DFT results

Task: estimate the r2SCAN meta-GGA result for MnCuH2 in P4/mmm, No. 123.
Answer: unit cell volume 31.84 Å³ and number of formula units Z 1